DFT results

r2SCAN meta-GGA predicts that Sc2CuSeS3 (space group R-3m) has an electric field gradient V_zz at S of 4.13 ×10²¹ V/m², an asymmetry parameter of the electric field gradient at S of 0.22, a magnitude of e²qQ/h at the S site of 6.93 MHz and a frequency of the uppermost S NQR line of 3.49 MHz.

r2SCAN+rVV10 predicts that NpHgPbBr6 (space group P-31c) has a density-of-states mass of conduction electrons of 21 m_0, a N_c at 300 K of 2.4e+21 cm^-3, an energy separation to the next conduction band of the same spin of 0.00 eV, a valence-band hole effective mass of 2.0 m_0, a m_h* (DOS) of 1.8 m_0 and an effective density of states for holes at T = 300 K of 5.8e+19 cm^-3.

r2SCAN meta-GGA gives CrB-type PtHf a density of states at the Fermi level with spin-orbit coupling of 0.41 per eV per atom and an E_coh with spin-orbit coupling of 6.80 eV per atom.

HSE06 with r2SCAN's spin-orbit shift gives the 2D heterostructure WS2/ZrS3 a theoretical E_g(ZrS3) of 2.01 eV and a theoretical E_g(WS2) of 2.04 eV.

r2SCAN meta-GGA predicts that Ca3SbO6 (space group R-3) has a ρλ along the worst axis of 54.3 ×10⁻¹⁶ Ω m² and a current spin polarisation P of -100 %.

r2SCAN meta-GGA predicts that CdCu2SiTe2Se2 (space group C2) (temperature: 300) has a lattice thermal conductivity κ_L in the c direction at 300 K from the phonon BTE with the r2SCAN functional of 3.53 W m-1 K-1.

r2SCAN+rVV10 predicts that amorphous Al50Si30Y20 oxide (remark: a learned potential made the glass; this method failed its lab check; its conductivities tend to be low) has a k_AF (T = 100 K) of 0.436 W m-1 K-1, a k_AF (T = 150 K) of 0.625 W m-1 K-1, a k_AF (T = 200 K) of 0.761 W m-1 K-1, a k_AF (T = 250 K) of 0.859 W m-1 K-1, a k_AF (T = 400 K) of 1.03 W m-1 K-1 and a k_AF (T = 500 K) of 1.08 W m-1 K-1.

r2SCAN meta-GGA gives Mn4ScLuC4 (space group F222) ((001) biaxial strain, ε = +1.2%) an a of 6.277 Å, a lattice parameter b of 8.189 Å, a unit cell dimension c of 8.501 Å, a volumetric mass density of 7.414 g/cm^3, a mean nearest-neighbour distance of 1.997 Å and a minimum first-shell distance around C of 1.877 Å.

r2SCAN meta-GGA gives Hf2Ta2Rh (space group I4/mmm) a magnitude of e²qQ/h at the Ta site of 1560 MHz, a frequency of the uppermost Ta NQR line of 334 MHz, an electric field gradient V_zz at Rh of -7.03 ×10²¹ V/m² and an asymmetry parameter of the electric field gradient at Rh of 0.00.

r2SCAN+rVV10 predicts that IrBi3 (space group Im-3) has a color coordinate L* of 81, a colour parameter a* of 1, a colour coordinate b* of 0.00 and a chroma (C*_ab) of 1.

r2SCAN meta-GGA predicts that betaII-lithium zinc silicate (remark: signs depend on the cell's orientation) has an electronic contribution to the Pockels coefficient r33 of -0.34 pm/V, an electronic contribution to the Pockels coefficient r23 of 0.15 pm/V, an electronic contribution to the Pockels coefficient r13 of 0.01 pm/V, an electronic contribution to the Pockels coefficient r42 of 0.14 pm/V and an electronic contribution to the Pockels coefficient r51 of 0.01 pm/V.

r2SCAN with spin-orbit coupling in second variation gives GdSI (space group Pmmn) an orbital contribution μ_L to the moment of the most magnetic atom in r²SCAN of 0.017 Bohr magnetons.